{"formula": "La2PtS", "sg": "R-3m", "xc": "r2SCAN+rVV10", "cell volume (hexagonal axes) [Å³]": 321.4, "number of atoms in the cell": 12}
{"formula": "hexagonal Ge1 Ni3 Te2", "sg": "P6_3/mmc", "xc": "rVV10", "cell volume (Z = 2) [Å³]": 228.2}
{"formula": "hexagonal La2O3", "xc": "PET-MAD-S 1.6+D3(BJ) (machine-learned potential)", "cell volume [Å³]": 80.50, "number of formula units Z": 1}
{"formula": "tetragonal Au2 Cd3 Pt1", "sg": "P4/mmm", "xc": "r2SCAN meta-GGA", "cell volume (6 atoms) [Å³]": 109.6}
{"formula": "trigonal In3 Pt2", "sg": "P-3m1", "xc": "r2SCAN meta-GGA", "cell volume [Å³]": 100.5, "number of formula units Z": 1}
{"formula": "hexagonal Lu2O3", "xc": "DFT (PBE)", "cell volume (5 atoms) [Å³]": 65.12}
{"formula": "tetragonal Co2 Fe4 Ni1 Pd1", "sg": "P4mm", "xc": "MACE-MPA-0 (machine-learned potential)", "remark": "doubtful: it relaxed to a cell whose proportions differ from the given one's by over 8%", "cell volume (Z = 1) [Å³]": 98.54}
{"formula": "tetragonal Rh1 Sn2", "sg": "I4/mcm", "xc": "r2SCAN meta-GGA", "cell volume (12 atoms) [Å³]": 237.0}
{"formula": "monoclinic Fe2 In1 O4", "sg": "C2/m", "xc": "r2SCAN+U", "cell volume [Å³]": 168.6, "number of atoms in the cell": 14}
{"formula": "CuAu-ordered AlGaAs2", "sg": "P-4m2", "xc": "DFT (PBEsol)", "cell volume (4 atoms) [Å³]": 91.27}
{"formula": "rhombohedral Al1 Li1 O2", "sg": "R3m", "xc": "vdW-DF2", "cell volume (hexagonal axes, Z = 3) [Å³]": 126.6}
{"formula": "BaTi2SnO6", "sg": "P4/mmm", "xc": "SevenNet-0 (machine-learned potential)", "cell volume (10 atoms) [Å³]": 127.4}